First-principles data

BaPtC4N4 (Immm, #71) was studied in DFT-r2SCAN, where its cell volume V equals 512.8 Å³ and its number of formula units Z equals 2.
Ba2IrGa (P21/m) was studied in DFT-r2SCAN, where its unit cell volume equals 264.6 Å³, its number of formula units Z equals 2 and its volume per atom equals 33.08 Å³.
Within DFT-r2SCAN, PdTiGe (P-6m2, #187) is found to have a cell volume V (Z = 1) of 46.04 Å³.
Within MACE-MPA-0 (machine-learned potential), Mn4PdNi (Amm2) is found to have a unit-cell volume (12 atoms) of 146.9 Å³.